DFT results

According to r2SCAN meta-GGA, Ba2 K1 N1 Po1 (Cmcm) has a density ρ of 5.17 g/cm3 and a cohesive energy (E_coh) of 3.39 eV per atom. According to r2SCAN+rVV10, NaAg2SrTe4 (P4mm) (no spin) has a calculated energy gap of 0.00 eV. At the r2SCAN+rVV10 level, Cl7 Cs4 Ge2 I1 (Cm) shows a density ρ of 3.45 g/cm3 and a cohesive energy (E_coh) of 3.25 eV per atom. At the rev-vdW-DF2 level, boron nitride (P-6m2) shows a shear modulus (VRH average) of 95.01 GPa, a Hill Young's modulus EH of 231.9 GPa, a total energy per atom referenced to the wurtzite (B4) structure of -16.46 meV/atom and a Hill-averaged Poisson ratio of 0.220. Measurements on BN (cubic, F-43m) find a shear modulus of 409 GPa and a Poisson's ratio of 0.15. Measurements on BN (α, P63/mmc) find a Young's modulus of 84.83 GPa (ceramic, 298 K, hot-pressed, parallel to pressing direction).